Computed values

When Na6ZrO5 [I4mm] is calculated with DFT-r2SCAN, the cell volume V is 317.8 Å³ and the number of formula units Z is 2.

We ran PET-MAD-S 1.6 (machine-learned potential) on orthorhombic Ta2NbC3 [Immm, no. 71] and found that its cell volume V is 134.0 Å³ and its number of atoms in the cell is 12.

When tetragonal BaAg2Al2 [I4/mmm, no. 139] is calculated with DFT-PBE, the cell volume V is 243.3 Å³, the number of formula units Z is 2 and the volume per atom is 24.33 Å³.

We ran r2SCAN+rVV10 on monoclinic Ni7PdGa16S32 [C2/m, no. 12] and found that its cell volume V (112 atoms) is 2186 Å³.

When cubic perovskite SrWO3 is calculated with PET-OMAD-S (machine-learned potential), the cell volume V is 62.63 Å³ and the number of formula units Z is 1.

When triclinic Sr2Al2Si2PN5 [P1, no. 1] is calculated with DFT-PBEsol, the cell volume V (12 atoms) is 164.4 Å³ and the volume per atom is 13.70 Å³.

We ran SCAN on monoclinic In4GaAl3N8 [Cm, no. 8] and found that its cell volume V (32 atoms) is 414.6 Å³ and its volume per atom is 12.96 Å³.

When cubic KVH3 [Pm-3m, no. 221] is calculated with DFT-PBE, the cell volume V (Z = 1) is 58.72 Å³.

When tetragonal IrAuCd2H2 [P4/mmm, no. 123] is calculated with DFT-r2SCAN, the cell volume V is 79.38 Å³, the number of atoms in the cell is 6 and the volume per atom is 13.23 Å³.

We ran PET-OMat-S (machine-learned potential) on LiCdBi [F-43m] and found that its cell volume V is 334.9 Å³ and its number of atoms in the cell is 12.

We ran PET-OMat-S (machine-learned potential) on Nb4CrC2N3 [P-6m2] and found that its cell volume V is 106.8 Å³ and its number of formula units Z is 1.

We ran r2SCAN+rVV10 on hexagonal Mo3As5 [P-6m2, no. 187] and found that its cell volume V (Z = 1) is 141.7 Å³.

When cubic Na2LiRhH6 [Fm-3m, no. 225] is calculated with PET-OMAD-S (machine-learned potential), the cell volume V is 375.3 Å³, the number of atoms in the cell is 40 and the volume per atom is 9.384 Å³.

When SrIrZn2 [R3m] is calculated with r2SCAN+SOC, the cell volume V (hexagonal axes, Z = 3) is 265.2 Å³.

We ran PET-OMat-S (machine-learned potential) on orthorhombic Sn2CN4 [Aea2, no. 41] and found that its cell volume V (Z = 4) is 551.7 Å³.

When hexagonal Be3N [P6322, no. 182] is calculated with DFT-r2SCAN, the cell volume V is 61.60 Å³, the number of atoms in the cell is 8 and the volume per atom is 7.700 Å³.